Simulation summary

cubic Ca₃HgF₈ in Pm-3m, #221 by PET-MAD-S 1.6 (machine-learned potential) -> cell volume (Z = 1) 164.8 Å³
rhombohedral MgHgZn₃Te₅ in R3m, #160 by optB88-vdW -> cell volume (hexagonal axes) 948.6 Å³, number of formula units Z 3